DFT results

[r²SCAN+rVV10] amorphous Si73Al27 oxynitride with 21% N (remark: a learned potential made the glass; this method failed its lab check; its conductivities tend to be low): k_AF (T = 100 K) = 0.455 W/(m·K), k_AF (T = 150 K) = 0.675 W/(m·K), k_AF (T = 200 K) = 0.837 W/(m·K), k_AF (T = 250 K) = 0.956 W/(m·K), k_AF (T = 400 K) = 1.17 W/(m·K), k_AF (T = 500 K) = 1.24 W/(m·K)
[r²SCAN+rVV10] amorphous silicon (mass density 2.262 g cm⁻³) (remark: a learned potential made the glass; this method failed its lab check; its conductivities tend to be low): k_AF (T = 100 K) = 0.519 W/(m·K), k_AF (T = 150 K) = 0.689 W/(m·K), k_AF (T = 200 K) = 0.783 W/(m·K), k_AF (T = 250 K) = 0.838 W/(m·K), k_AF (T = 400 K) = 0.908 W/(m·K), k_AF (T = 500 K) = 0.927 W/(m·K)
[r²SCAN+rVV10] amorphous Sn46In27Zr27 oxide (remark: a learned potential made the glass; this method failed its lab check; its conductivities tend to be low): k_AF (T = 100 K) = 0.445 W/(m·K), k_AF (T = 150 K) = 0.608 W/(m·K), k_AF (T = 200 K) = 0.723 W/(m·K), k_AF (T = 250 K) = 0.804 W/(m·K), k_AF (T = 400 K) = 0.930 W/(m·K), k_AF (T = 500 K) = 0.968 W/(m·K)
[r²SCAN+rVV10] amorphous Sb13Se48Te39 (remark: a learned potential made the glass; this method failed its lab check; its conductivities tend to be low): k_AF (T = 600 K) = 0.152 W/(m·K)
[r²SCAN+rVV10] amorphous aluminum hafnium oxide (Al0.75Hf0.25O1.625) (remark: a learned potential made the glass; this method failed its lab check; its conductivities tend to be low): k_AF (T = 600 K) = 1.35 W/(m·K)
[r²SCAN+rVV10] a-Se-Si-In-As (19 at.% Si, 14 at.% In and 7 at.% As, balance Se) (remark: a learned potential made the glass; this method failed its lab check; its conductivities tend to be low): k_AF (T = 100 K) = 0.129 W/(m·K), k_AF (T = 150 K) = 0.139 W/(m·K), k_AF (T = 200 K) = 0.144 W/(m·K), k_AF (T = 250 K) = 0.147 W/(m·K), k_AF (T = 400 K) = 0.151 W/(m·K), k_AF (T = 500 K) = 0.152 W/(m·K)
[r²SCAN+rVV10] a-S-Sb (21 at.% Sb, balance S) (remark: a learned potential made the glass; this method failed its lab check; its conductivities tend to be low): k_AF (T = 100 K) = 0.141 W/(m·K), k_AF (T = 150 K) = 0.153 W/(m·K), k_AF (T = 200 K) = 0.158 W/(m·K), k_AF (T = 250 K) = 0.161 W/(m·K), k_AF (T = 400 K) = 0.164 W/(m·K), k_AF (T = 500 K) = 0.165 W/(m·K)
[r²SCAN+rVV10] a-LaMgON (32.7 at.% La, 10.9 at.% Mg, 49 at.% O and 7.3 at.% N) (remark: a learned potential made the glass; this method failed its lab check; its conductivities tend to be low): k_AF (T = 600 K) = 0.822 W/(m·K)